Computed values

DFT (r2SCAN) run on Pd₂Pt₅P₂ (No. 2) finished: plasma frequency = 4.27 eV, rms Fermi velocity = 4.75 ×10⁵ m/s, resistivity times mean free path = 13.5 ×10⁻¹⁶ Ω m², lowest plasma frequency = 3.81 eV, highest plasma frequency = 4.93 eV, resistivity times mean free path along best axis = 10.8 ×10⁻¹⁶ Ω m²
r²SCAN+rVV10 run on Rb₂Ce₂NpS₆ (No. 12) finished: site moments (Ce) = 0.95 μB, site moments (Np) = 3.00 μB
DFT (r2SCAN) run on Fe₂Co₂Al₃Si (No. 123), +2% [001] uniaxial strain, lateral dimensions fixed finished: net moment = 0.22 μB/atom
DFT (r2SCAN) run on Ni₁₅PdZn₄ (No. 123) finished: states at the Fermi level per eV per atom of its element (Ni 3d) = 0.85, states at the Fermi level per eV per atom of its element (Pd 4d) = 1.00, states at the Fermi level per eV per atom of its element (Zn 3d) = 0.022
r²SCAN+U run on Fr₃PuF₇ (No. 8) finished: other spins edge below the valence band top = 1.12 eV, other spins edge above the conduction band bottom = 0.92 eV
DFT (r2SCAN) run on Ti3NiZn2 (P4/mmm) finished: energy of formation = -0.27 eV/atom
DFT (r2SCAN) run on La₃PdZn (No. 12) finished: field gradient Vzz (Pd) = 10.1 ×10²¹ V/m², field gradient's asymmetry (Pd) = 0.36, quadrupole coupling size (Pd) = 160 MHz, highest NQR line (Pd) = 47.0 MHz, field gradient Vzz (Zn) = 1.19 ×10²¹ V/m², field gradient's asymmetry (Zn) = 0.83
DFT (r2SCAN) run on NbVBr₆ (No. 225), under 3 GPa finished: volume = 32.3 Å³/atom
DFT (r2SCAN) run on Co₄RuAl₅ (No. 123) finished: electrons per atom (filled shells, Co 3d) = 8.1, band centre from the Fermi level (filled shells, Co 3d) = -1.89 eV, electrons per atom (filled shells, Ru 4d) = 7.7, band centre from the Fermi level (filled shells, Ru 4d) = -2.32 eV, electrons per atom (filled shells, Al 3p) = 2.2, band centre from the Fermi level (filled shells, Al 3p) = -4.20 eV
DFT (r2SCAN) run on θ-Al₂O₃ finished: rms displacement at 298 K (Al, a) = 0.060 Å, rms displacement at 298 K (Al, b) = 0.055 Å, rms displacement at 298 K (Al, c) = 0.058 Å, rms displacement at 298 K (O, a) = 0.065 Å, rms displacement at 298 K (O, b) = 0.062 Å, rms displacement at 298 K (O, c) = 0.064 Å
r²SCAN+rVV10 run on NaCaHgSb (F-43m) finished: electron density of states mass = 0.58 m_e, effective density of conduction states at 300 K = 1.1e+19 per cm³, distance to the next conduction band = 0.35 eV, hole mass = 0.19 m_e, hole density of states mass = 0.71 m_e, effective density of valence states at 300 K = 1.5e+19 per cm³
DFT (r2SCAN) run on Pd₇AsP₂ (No. 139) finished: bulk modulus = 165 GPa
r²SCAN, harmonic run on V₃B₄ (No. 71) finished: top of the phonon spectrum by r2SCAN = 926 cm⁻¹, lowest phonon among the waves that double the cell (negative if imaginary) by r2SCAN = 141 cm⁻¹, ratio of the lowest phonon gap's upper edge to its lower (1 if there is no gap) by r2SCAN = 1.32, harmonic heat capacity per volume at 298 K by r2SCAN = 3.07 MJ/(m³·K)
DFT (r2SCAN) run on SrCa₂Ni₂ (No. 15) finished: resistivity times mean free path along worst axis = 34.2 ×10⁻¹⁶ Ω m², spin polarisation of current = 38 %
DFT (r2SCAN) run on NbPd5Al4 (P4/mmm) (remark: metallic, and in good metals electrons carry most of the heat) finished: bulk over shear modulus = 2.81, longitudinal sound speed = 5.62 km/s, transverse sound speed = 2.76 km/s, mean sound speed = 3.10 km/s, Debye temperature = 378 K, minimum lattice thermal conductivity = 1.0 W/(m K)
DFT-PBEsol run on In₃AlPAs₃ (No. 8) finished: lowest optical phonon at the zone centre (negative if imaginary) = 45.80 cm⁻¹
DFT (r2SCAN) run on Mg₅Pd₄Zn₄ (No. 87) finished: states at the Fermi level per eV per atom of its element (Pd 4d) = 0.11, states at the Fermi level per eV per atom of its element (Zn 3d) = 0.006
DFT (r2SCAN) run on LaAuZn (No. 187) finished: interband ε2 (0.5 eV) = 76, interband ε2 (0.75 eV) = 62, interband ε2 (1 eV) = 40, interband ε2 (1.25 eV) = 28, interband ε2 (1.5 eV) = 20, interband ε2 (2 eV) = 11
r²SCAN+U run on Ba₄NdMn₃O₁₂ (No. 166), at T = 300 K finished: median free path (heat carriers) = 1.8 nm, median speed (heat carriers) = 1.9 km/s, median lifetime (heat carriers) = 1.2 ps
r²SCAN+rVV10 with HSE06 band edges run on zinc-blende BeTe (110)/rhombohedral RbSmS₂ (0001) heterostructure (remark: 4f levels left out) finished: valence offset (film less substrate) = -1.77 eV, conduction offset (film less substrate) = -2.47 eV
r²SCAN shifted to the HSE06 gap run on KLi2Sc3S6 (C2/m) finished: onset of direct absorption at 1 per μm = 3.51 eV, computed onset above band gap = 0.83 eV, onset of direct absorption at 10 per μm = 3.62 eV, direct absorption at 589 nm = 0.00 per μm, efficiency of an ideal solar cell 0.5 μm thick by direct absorption = 1.4 %
r²SCAN+rVV10 shifted to the HSE06 gap run on Fr₂KLuCl₆ (No. 225) finished: onset of direct absorption at 10 per μm = 6.93 eV, direct absorption at 589 nm = 0.00 per μm, efficiency of an ideal solar cell 0.5 μm thick by direct absorption = 0.0 %
Boltzmann equation in r²SCAN+U run on Ag₄Mn₃O₈ (No. 155) finished: mean width of the phonons, as a share of their frequency, at 300 K by the Boltzmann equation in r2SCAN+U = 8.01 %
DFT (r2SCAN) run on PdSn₂ (No. 225), under uniaxial strain of -3% in the [001] direction (remark: without LO-TO splitting) finished: top optical phonon = 144 cm-1
r²SCAN+rVV10 with HSE06 band edges run on cubic AlAs (110)/tetragonal Cu₂WS₄ (001) heterostructure finished: valence offset (film less substrate) = 1.21 eV, conduction offset (film less substrate) = 0.89 eV
r²SCAN+rVV10 run on rhombohedral Bi₂Se₃ (0001) on rhombohedral KYS₂ (0001) finished: work of separation = 0.284 J/m², shortest distance across = 3.44 Å, interface dipole = 2.19 eV
r²SCAN with HSE06 band edges run on SrSn(PO₄)₂ (No. 15), Li substitutional on Sr, Δμ at the growth limit of lowest defect ΔHf (remark: further charges may be stable) finished: formation energy with Fermi level at valence band top (charge 0) = 1.94 eV, formation energy with Fermi level at valence band top (charge -1) = 3.59 eV
WC run on AlSb (No. 194), (0001) plane strained biaxially by -1% finished: density of states within about 0.2 eV of the Fermi level = 0.383 states/eV per atom, mean Fermi velocity = 7.642 10⁵ m/s
DFT (r2SCAN) run on ScZr₂Ir₄Zn (No. 166) finished: plasma frequency = 4.03 eV, rms Fermi velocity = 5.00 ×10⁵ m/s, resistivity times mean free path = 16.2 ×10⁻¹⁶ Ω m², lowest plasma frequency = 4.02 eV, highest plasma frequency = 4.03 eV, resistivity times mean free path along best axis = 16.0 ×10⁻¹⁶ Ω m²
DFT (r2SCAN) run on CsAlO(TeO₃) (No. 62), neutral missing O atom, μ_O at the O-rich limit finished: defect formation energy = 2.64 eV
DFT-PBEsol run on Sr₃TiAl₂O₉ (No. 164), under uniaxial strain of +3% in the [0001] direction finished: density of states within about 0.4 eV of the Fermi level = 0.560 states/eV per atom, energy relative to the unstrained cell = 7.381 meV/atom, uniaxial stress, positive in tension = 7.187 GPa
r²SCAN+D3(BJ) run on C12H16CdN2O8 (C2/m), at 4.5 GPa finished: hole mass (harmonic mean over directions) = 2.534 m_e